Simulation summary

AgAuRb$_{2}$Se$_{2}$ (space group C2/m, no. 12) by r²SCAN → cell volume (Z = 2) 433.8 Å³
AuLiO$_{2}$ (space group C2/m, no. 12) by GGA-PBE → cell volume (Z = 2) 94.64 Å³
Mg$_{2}$TlY$_{3}$ (space group P$\bar{3}$m1, no. 164) by HSE → cell volume 162.6 Å³, number of formula units Z 1
Be$_{5}$CoNi$_{4}$ (space group R$\bar{3}$m, no. 166) by r²SCAN → cell volume (hexagonal axes, 30 atoms) 258.0 Å³